Calculated properties

crystal	space group	theory	result
CaPtGe2	Cmcm	r²SCAN	mean Bader charge (Ca) 1.44 e; mean Bader charge (Pt) -1.30 e; mean Bader charge (Ge) -0.07 e
AgCrO2F2	P21/m	r2SCAN+U	mean Bader charge (Ag) 0.98 e; mean Bader charge (Cr) 2.21 e; mean Bader charge (O) -0.88 e; mean Bader charge (F) -0.71 e
ErPtAl	Pnma	r²SCAN	mean Bader charge (Er) 1.62 e; mean Bader charge (Pt) -3.17 e; mean Bader charge (Al) 1.55 e
CrPd9Zn2	P4/mmm	r²SCAN	mean Bader charge (Cr) 1.04 e; mean Bader charge (Pd) -0.24 e; mean Bader charge (Zn) 0.57 e
Tl2SrF8	C2/m	r²SCAN	mean Bader charge (Tl) 1.99 e; mean Bader charge (Sr) 1.76 e; mean Bader charge (F) -0.72 e
Zr2Ti3Ir	R-3m	r²SCAN	mean Bader charge (Zr) 0.77 e; mean Bader charge (Ti) 0.48 e; mean Bader charge (Ir) -2.97 e
C6H12O4·H2O	C2	r2SCAN+rVV10	mean Bader charge (C) 0.34 e; mean Bader charge (H) 0.29 e; mean Bader charge (O) -1.22 e
CaHfRu6B4	Pmmm	r²SCAN	mean Bader charge (Ca) 1.35 e; mean Bader charge (Hf) 1.72 e; mean Bader charge (Ru) -0.33 e; mean Bader charge (B) -0.27 e
C17H13ClFNO3	P-1	r2SCAN+rVV10	mean Bader charge (C) 0.28 e; mean Bader charge (O) -1.18 e; mean Bader charge (N) -1.31 e; mean Bader charge (Cl) -0.22 e; mean Bader charge (F) -0.69 e
CrFe5Ir6	Immm	r²SCAN	mean Bader charge (Cr) 1.06 e; mean Bader charge (Fe) 0.77 e; mean Bader charge (Ir) -0.82 e
La2Rh3AuSn4	P-4m2	r²SCAN	mean Bader charge (La) 1.60 e; mean Bader charge (Rh) -1.05 e; mean Bader charge (Au) -0.95 e; mean Bader charge (Sn) 0.22 e
Sc2NiSi	Amm2	r²SCAN	mean Bader charge (Sc) 1.52 e; mean Bader charge (Ni) -1.50 e; mean Bader charge (Si) -1.55 e
Cs3In2Br7	I4/mmm	r2SCAN+rVV10	mean Bader charge (Cs) 0.87 e; mean Bader charge (In) 1.12 e; mean Bader charge (Br) -0.69 e
Y4Ir3Pd	P4/mmm	r²SCAN	mean Bader charge (Y) 1.68 e; mean Bader charge (Ir) -1.83 e; mean Bader charge (Pd) -1.25 e
Rh3Pt7	C2/m	r²SCAN	mean Bader charge (Rh) 0.27 e; mean Bader charge (Pt) -0.11 e
AuGeTe2	Pmm2	r2SCAN+rVV10	mean Bader charge (Au) -0.24 e; mean Bader charge (Ge) 0.39 e; mean Bader charge (Te) -0.08 e